With r²SCAN, we obtain for V2RhIrGe2 (Pm, #6) a unit-cell volume (Z = 4) of 385.7 Å³.
Calculations on MnBeSe2 (P-4m2) with SevenNet-l3i5 (machine-learned potential) yield a volume of the conventional unit cell of 86.83 Å³ and a number of formula units Z of 1.
With r²SCAN, we obtain for Au4SnSb (P1, #1) a volume of the conventional unit cell (Z = 1) of 134.0 Å³.
With LDA+U, we obtain for Rb2NaAgTi2O6 (C2, #5) a unit cell volume of 347.3 Å³, a number of formula units Z of 2 and a volume per atom of 14.47 Å³.
With HISS, we obtain for HfZrCN (I41md, #109) a unit cell volume (Z = 4) of 194.3 Å³.
Calculations on TaFeNiAl (F-43m, #216) with HSE yield a unit cell volume (Z = 4) of 211.2 Å³.
With rVV10, we obtain for C8H4Cl2O2 (C2/c, #15) a unit cell volume of 764.7 Å³, a number of formula units Z of 4 and a volume per atom of 11.95 Å³.
With PET-OMAD-S (machine-learned potential), we obtain for LuOF (Pnma) (remark: doubtful: it relaxed to a cell whose proportions differ from the given one's by over 8%) a conventional cell volume of 154.6 Å³ and a number of formula units Z of 4.
Calculations on HfRhAu2 (P4/mmm, #123) with PET-OMat-S (machine-learned potential) yield a unit-cell volume (4 atoms) of 68.84 Å³ and a volume per atom of 17.21 Å³.
With GGA-PBEsol, we obtain for NbNi (Pmma, #51) a volume of the unit cell (4 atoms) of 55.09 Å³ and a volume per atom of 13.77 Å³.
With r²SCAN, we obtain for LiNd2O3H (Immm, #71) a cell volume V (14 atoms) of 160.6 Å³.
With r²SCAN, we obtain for Ti2Cu3Al (P63/mmc, #194) a unit cell volume (12 atoms) of 166.9 Å³.
With r²SCAN, we obtain for K3NaSe2 (P-4m2, #115) a volume of the unit cell of 210.1 Å³ and a number of formula units Z of 1.
Calculations on Cs2NaCoF6 (Fm-3m, #225) with GGA-PBEsol (remark: doubtful) yield a volume of the conventional unit cell of 645.5 Å³ and a number of formula units Z of 4.
With r²SCAN, we obtain for Mg2PdCd2 (I4/mmm) a unit cell volume (Z = 2) of 193.0 Å³.
Calculations on CaC2-II (C2/c) with r²SCAN yield a cell volume V of 192.9 Å³ and a number of atoms in the cell of 12.